First-principles data

* Sc4Y2O9 [#146]: DFT-PBEsol unit-cell volume (hexagonal axes, 45 atoms) 527.7 Å³
* TaVSe5 [#6]: PBE+D3(BJ) unit-cell volume (Z = 1) 192.5 Å³
* Ba2CaMgCd2Sb2As2 [Cm]: DFT-PBEsol unit-cell volume (20 atoms) 575.3 Å³
* AgCo3InBi [P-6m2]: DFT-PBE unit-cell volume 98.45 Å³, number of formula units Z 1, volume per atom 16.41 Å³
* CaLaAuGa [#131]: PET-OMat-S (machine-learned potential) unit-cell volume 208.7 Å³, number of atoms in the cell 8
* ZnBeS2 [#160]: DFT-r2SCAN unit-cell volume (hexagonal axes) 204.2 Å³, number of formula units Z 3, volume per atom 17.02 Å³
* Bi4Se3O4 [#38]: DFT-PBEsol unit-cell volume (Z = 2) 426.9 Å³, volume per atom 19.40 Å³
* NbC [#194]: OFR2 unit-cell volume (Z = 6) 133.8 Å³, volume per atom 11.15 Å³
* VMo2N3 [#155]: DFT-PBE unit-cell volume (hexagonal axes) 174.4 Å³, number of atoms in the cell 18
* Mg2TiSiO6 [#146]: rigid-ion Morse (force field) unit-cell volume (hexagonal axes, Z = 3) 297.1 Å³
* MgSc5Cu3Ni3 [#44]: DFT-HSE06 unit-cell volume 391.3 Å³, number of formula units Z 2, volume per atom 16.30 Å³
* NbRh2B2 [#9]: DFT-r2SCAN unit-cell volume (20 atoms) 226.2 Å³
* Cs3Rb2CuSbP [#160]: DFT-r2SCAN unit-cell volume (hexagonal axes) 931.0 Å³, number of formula units Z 3
* BaRh2In2 [#129]: DFT-r2SCAN unit-cell volume (Z = 2) 236.2 Å³
* RbBaBr3 [#62]: DFT-r2SCAN unit-cell volume (20 atoms) 859.2 Å³
* In2Al3As4Sb [#160]: PET-OMAD-S (machine-learned potential) unit-cell volume (hexagonal axes) 785.3 Å³, number of formula units Z 3